Simulation summary

DFT-r2SCAN run on SrGa2Sb2O7 (R32) finished: hull distance = 32 meV/atom, atomisation energy per atom = 4.72 eV atom⁻¹, D_calc = 4.77 g/cm3, ΔH_f (incl. SOC) = -2.009 eV atom⁻¹
HISS run on Cs2ZnSi (No. 63) finished: reciprocal of the direction-averaged inverse hole effective mass = 0.678 mₑ, Hill shear modulus = 4.16 GPa, Hill-averaged Young's modulus = 11.35 GPa, ν_VRH = 0.366, longitudinal sound velocity v_l (polycrystalline) = 2.248 km s⁻¹, transverse wave speed c_T in a polycrystalline solid = 1.034 km s⁻¹
DFT-HSE06 run on AgOF (P-1) finished: theoretical band gap E_g = 1.78 eV
r2SCAN+rVV10 run on Pb3O(BO3)F (Pbcm) finished: bulk modulus K = 44 GPa